{"compound": "titanium silicide (TiSi)", "space_group": "Cmmm, orthorhombic", "method": "PBEsol+DMFT", "Sommerfeld coefficient γ [mJ/(mol K²)]": 2.892}
{"compound": "intermetallic Ti4Mo3", "space_group": "Cm, monoclinic", "method": "PBEsol+DMFT", "Sommerfeld coefficient γ [mJ/(mol K²)]": 23.562}
{"compound": "TiNi2SiGe", "space_group": "Fmm2", "method": "PBEsol+DMFT", "Sommerfeld coefficient γ [mJ/(mol K²)]": 9.800}
{"compound": "intermetallic ZrCo2Al", "space_group": "I4/mmm, tetragonal", "method": "PBEsol+DMFT", "Sommerfeld coefficient γ [mJ/(mol K²)]": 23.632}
{"compound": "hafnium molybdenum antimonide (Hf2MoSb)", "space_group": "P4/mmm, tetragonal", "method": "PBEsol+DMFT", "Sommerfeld coefficient γ [mJ/(mol K²)]": 7.048}
{"compound": "Mo2AsP", "space_group": "Pmm2", "system": "2 + 2 superlattice", "method": "PBEsol+DMFT", "Sommerfeld coefficient γ [mJ/(mol K²)]": 4.448}
{"compound": "intermetallic Mg2NiAl", "space_group": "P63/mmc, hexagonal", "system": "uniaxial [1-100] strain of +1.5%, laterally clamped", "method": "PBEsol+DMFT", "Sommerfeld coefficient γ [mJ/(mol K²)]": 3.540}
{"compound": "manganese ruthenium phosphide (MnRuP4)", "space_group": "P2/m, monoclinic", "system": "in the MnRuAs4 lattice", "method": "PBEsol+DMFT", "Sommerfeld coefficient γ [mJ/(mol K²)]": 38.874}
{"compound": "Ni3Ag2In", "space_group": "C2", "system": "at 10 GPa", "method": "PBEsol+DMFT", "Sommerfeld coefficient γ [mJ/(mol K²)]": 14.844}
{"compound": "Zr4PdAg", "space_group": "Cmmm", "method": "PBEsol+DMFT", "Sommerfeld coefficient γ [mJ/(mol K²)]": 5.304}
{"compound": "ordered Zr0.25Ti0.75C", "space_group": "Cmmm, orthorhombic", "method": "PBEsol+DMFT", "Sommerfeld coefficient γ [mJ/(mol K²)]": 0.736}
{"compound": "intermetallic YNiAuZn", "space_group": "R3m, rhombohedral", "system": "(0001)-plane biaxial strain: +0.75%", "method": "PBEsol+DMFT", "Sommerfeld coefficient γ [mJ/(mol K²)]": 6.020}